tetragonal La<sub>2</sub>Co<sub>4</sub>GaGe<sub>3</sub> (#115) was studied in DFT (r2SCAN), where its unit-cell volume equals 173.1 Å³ and its number of atoms in the cell equals 10.
Within r2SCAN+rVV10, orthorhombic CdAlSbTe (#25) is found to have a unit cell volume (4 atoms) of 126.9 Å³.